First-principles data

Crystal; Symmetry; System; Theory; Remark; Result
cubic gallium phosphide; -; V_P; r2SCAN meta-GGA; v_P can rearrange into a lower defect; "transition level above valence band (+3/+1) -0.11 eV; transition level above valence band (+1/-1) 0.87 eV"
BiInS3; Pnma; interstitial Bi; r²SCAN+rVV10 with HSE06 band edges; "further charges may be stable; From another starting structure this defect rearranged the whole cell, so a lower form exists, its energies are upper limits, and its levels may be wrong"; "transition level above valence band (+3/+1) 1.55 eV; transition level below conduction band (+3/+1) 0.62 eV"